With DFT (LDA), we obtain for Y incorporated on the Sr sublattice in rhombohedral O8SrTi4 (space group No. 166) (1 in 4) (remark: doubtful: it includes the strain energy of another functional's geometry) an energy of substitution of -0.2 eV.

Calculations on C incorporated on the N sublattice in orthorhombic HfLaNO2 (space group No. 24) (1 in 6) with DFT (r2SCAN) yield an energy of substitution of 4.3 eV.

Calculations on Nb substituting for Ta (site 2 of 4) in Ta7Mo (space group P2/m) (1 in 28) with DFT-PBEsol yield an energy of substitution of 0.0 eV.

Calculations on Pt incorporated on the vanadium sublattice in trigonal Te2V (space group No. 164) (1 in 9) with hybrid DFT (HSE06) (remark: doubtful: it includes the strain energy of another functional's geometry) yield an energy of substitution of 0.3 eV.

Calculations on Pd incorporated on the Nb sublattice in Cr3Si-type Nb3Pt (1 in 24) with r2SCAN+SOC yield an energy of substitution of -0.1 eV.

Calculations on Al incorporated on the Zn sublattice in orthorhombic LaPt4Zn (space group No. 65) (1 in 6) with PET-OMat-S (machine-learned potential) yield an energy of substitution of -1.1 eV.

Calculations on Fe incorporated on the Ni sublattice (site 1 of 3) in hexagonal CoNi7 (space group No. 187) (1 in 21) with PET-OMat-S (machine-learned potential) yield an energy of substitution of -0.4 eV.

With SG4, we obtain for Tl incorporated on the Ga sublattice (next to 2 Ga, 6 Zn and 4 Zr) in orthorhombic Ga3Zn3Zr2 (space group No. 47) (1 in 12) (remark: doubtful: it includes the strain energy of another functional's geometry) an energy of substitution of 1.2 eV.